First-principles data

LaNi4Ge2 [R-3m] by r²SCAN => plasma frequency ωp 4.19 eV, rms Fermi velocity ⟨v_F²⟩^(1/2) 3.68 ×10⁵ m/s, figure of merit ρ0λ 11.3 ×10⁻¹⁶ Ω m², minimum plasma energy ħω_p 2.85 eV, maximum Drude plasma frequency 4.72 eV, ρ × λ (best axis) 9.30 ×10⁻¹⁶ Ω m²